Calculated properties

DFT-r2SCAN predicts that W replacing Hf in non-crystalline O66.67Hf33.33 (site-averaged) (remark: the same calculation in HSE06 failed its lab check; a learned potential made the glass) has a (2+/+) CTL above the VBM of 2.32 eV, a (+/0) CTL above the VBM of 2.92 eV and a (0/-) CTL above the VBM of 3.66 eV. DFT-HSE06 predicts that F on S's site in CuNiSbS3 [P212121] (site 4a at 0.21 0.13 0.91) has a (+/0) CTL above the VBM of 0.41 eV and a (+/0) CTL below the CBM of 1.01 eV. DFT-HSE06 predicts that the N self-interstitial in ReBa2LiN4 [P21/m] has a (+/0) CTL above the VBM of 1.32 eV, a (+/0) CTL below the CBM of 1.50 eV, a (0/-) CTL above the VBM of 2.12 eV and a (0/-) CTL below the CBM of 0.70 eV. r²SCAN with HSE06 band edges predicts that a Ti interstitial defect in hexagonal gallium nitride (remark: further charges may be stable) has a (2+/+) CTL above the VBM of 3.03 eV and a (2+/+) CTL below the CBM of 0.17 eV. r²SCAN+rVV10 with HSE06 band edges predicts that F on S's site in TlNdS2 [R-3m] (remark: 4f levels left out) has a (+/0) CTL above the VBM of 1.90 eV and a (+/0) CTL below the CBM of 0.26 eV. DFT-HSE06 predicts that Au vacancy in BaSr4Au2O8 [I4/mmm] (remark: further charges may be stable) has a (3+/2+) CTL above the VBM of 0.27 eV, a (3+/2+) CTL below the CBM of 2.75 eV, a (-/3-) CTL above the VBM of 1.95 eV and a (-/3-) CTL below the CBM of 1.07 eV. DFT-HSE06 gives Cl replacing O adjacent to the O self-interstitial in m-zirconia a (+/-) CTL above the VBM of 2.12 eV, a (+/-) CTL below the CBM of 3.09 eV, a (-/2-) CTL above the VBM of 5.09 eV and a (-/2-) CTL below the CBM of 0.11 eV. DFT-r2SCAN predicts that a Ru interstitial defect in non-crystalline O66.67Hf16.67Si16.67 (site-averaged) (remark: the same calculation in HSE06 failed its lab check; a learned potential made the glass) has a (3+/2+) CTL above the VBM of 1.00 eV, a (2+/+) CTL above the VBM of 2.20 eV and a (+/0) CTL above the VBM of 2.78 eV. DFT-HSE06 gives the Te self-interstitial in ordered CdTe0.75S0.25 [Pmn21] a (2+/+) CTL above the VBM of 0.17 eV, a (2+/+) CTL below the CBM of 1.48 eV, a (+/0) CTL above the VBM of 0.59 eV and a (+/0) CTL below the CBM of 1.05 eV. DFT-HSE06 predicts that a Cl vacancy in InSb2S4Cl [C2/m] (remark: further charges may be stable) has a (+/-) CTL above the VBM of 2.14 eV and a (+/-) CTL below the CBM of 0.06 eV. DFT-HSE06 predicts that W on Sb's site in InSbO4 [P21/c] has a (+/0) CTL above the VBM of 2.71 eV and a (+/0) CTL below the CBM of 0.02 eV. r²SCAN+rVV10 with HSE06 band edges gives Cl on Se's site in β-GaSe [P63/mmc] a (+/-) CTL above the VBM of 1.18 eV and a (+/-) CTL below the CBM of 0.70 eV. r²SCAN+rVV10 with HSE06 band edges predicts that Li on Zn's site in defect chalcopyrite ZnGa2Te4 [I-4] has a (0/-) CTL above the VBM of 0.05 eV and a (0/-) CTL below the CBM of 1.76 eV. r²SCAN with HSE06 band edges predicts that Fe replacing Ta in Ta6Sr3Si4O26 [P-62m] (remark: further charges may be stable) has a (2+/0) CTL above the VBM of 1.01 eV, a (2+/0) CTL below the CBM of 3.70 eV, a (0/-) CTL above the VBM of 1.75 eV, a (0/-) CTL below the CBM of 2.95 eV, a (-/2-) CTL above the VBM of 2.00 eV and a (-/2-) CTL below the CBM of 2.71 eV. DFT-HSE06 predicts that Ni on Al's site in Ca3Al2P4 [C2/c] has a (+/0) CTL above the VBM of 0.05 eV, a (+/0) CTL below the CBM of 1.87 eV, a (0/-) CTL above the VBM of 0.20 eV, a (0/-) CTL below the CBM of 1.73 eV, a (-/2-) CTL above the VBM of 1.20 eV and a (-/2-) CTL below the CBM of 0.73 eV. r²SCAN+rVV10 with HSE06 band edges gives As on Se's site in AuAlSe2 [Ibam] a (0/-) CTL above the VBM of 0.07 eV and a (0/-) CTL below the CBM of 1.97 eV. DFT-HSE06 predicts that a Zn vacancy in ordered ZnTe0.5Se0.5 [I-42d] (remark: further charges may be stable) has a (-/2-) CTL above the VBM of 0.71 eV and a (-/2-) CTL below the CBM of 1.57 eV. r²SCAN with HSE06 band edges gives Co replacing Sc in Sc3YO6 [P21/m] (site multiplicity 2, Wyckoff letter e, coordinates 0.17 0.25 0.59) a (2+/+) CTL above the VBM of 0.40 eV, a (2+/+) CTL below the CBM of 3.87 eV, a (+/0) CTL above the VBM of 1.14 eV, a (+/0) CTL below the CBM of 3.13 eV, a (0/-) CTL above the VBM of 2.07 eV and a (0/-) CTL below the CBM of 2.20 eV. DFT-HSE06 gives an As vacancy in cubic boron arsenide (remark: v_As(0) can rearrange into a lower defect; v_As(-1) can rearrange into a lower defect) a (0/-) CTL above the VBM of 1.09 eV and a (0/-) CTL below the CBM of 0.73 eV. DFT-HSE06 predicts that Li replacing Mg in Mg2GeO4 (magnesium orthogermanate) [Pnma] (at (0, 0, 0), Wyckoff 4a) (remark: further charges may be stable) has a (0/-) CTL above the VBM of 0.96 eV and a (0/-) CTL below the CBM of 4.51 eV. DFT-HSE06 gives a Ti vacancy in ordered TiRhSb0.5As0.5 [Pm] (crystallographic site 1b, atomic coordinates (0.63, 0.5, 0.88)) (remark: further charges may be stable) a (2-/3-) CTL above the VBM of 0.50 eV, a (2-/3-) CTL below the CBM of 1.00 eV, a (3-/4-) CTL above the VBM of 0.53 eV and a (3-/4-) CTL below the CBM of 0.96 eV. r²SCAN with HSE06 band edges gives Al replacing Ge in LiNbO3-type zinc metagermanate a (0/-) CTL above the VBM of 0.73 eV and a (0/-) CTL below the CBM of 2.94 eV. DFT-r2SCAN gives a K interstitial defect in non-crystalline Al50N50 (site-averaged) (remark: the same calculation in HSE06 failed its lab check in oxides; a learned potential made the glass) a (+/0) CTL above the VBM of 2.29 eV. r²SCAN with HSE06 band edges gives N replacing S in AgPS [Pnma] a (0/-) CTL above the VBM of 0.05 eV and a (0/-) CTL below the CBM of 0.84 eV. DFT-HSE06 gives Se replacing Al in non-crystalline O60Al40 (site-averaged) (remark: this method failed its lab check; a learned potential made the glass) a (3+/+) CTL above the VBM of 0.23 eV and a (3+/+) CTL below the CBM of 5.23 eV. DFT-HSE06 gives a H interstitial defect in AlHg2AgTe4 [I-42m] (remark: further charges may be stable) a (+/-) CTL above the VBM of 0.92 eV and a (+/-) CTL below the CBM of 0.05 eV. DFT-r2SCAN predicts that substitutional Sb adjacent to a C interstitial defect in diamond cubic silicon has a (2+/+) CTL above the VBM of -0.16 eV, a (+/0) CTL above the VBM of 0.37 eV and a (0/-) CTL above the VBM of 0.79 eV. DD-RSH-CAM gives an O vacancy in post-titanite CaGe2O5 (Wyckoff 4f, x = 0, y = 0.5, z = 0.29) (remark: further charges may be stable) a (2+/0) CTL above the VBM of 4.97 eV and a (2+/0) CTL below the CBM of 1.46 eV. r²SCAN+rVV10 with HSE06 band edges gives N on Se's site in Zr2SeS3 [C2/m] a (0/-) CTL above the VBM of 0.01 eV and a (0/-) CTL below the CBM of 1.33 eV. DD-RSH-CAM gives a H interstitial defect in Sc2BaTe4 [Pnma] a (+/-) CTL above the VBM of 0.75 eV and a (+/-) CTL below the CBM of 0.41 eV. r²SCAN with HSE06 band edges predicts that a N vacancy in PdCa4N2 [Cmcm] (remark: further charges may be stable) has a (2+/+) CTL above the VBM of 0.32 eV and a (2+/+) CTL below the CBM of 0.44 eV. r²SCAN with HSE06 band edges predicts that the Hf self-interstitial in alpha-NaFeO2-type HfSrN2 (remark: further charges may be stable) has a (+/0) CTL above the VBM of 1.19 eV and a (+/0) CTL below the CBM of 0.00 eV.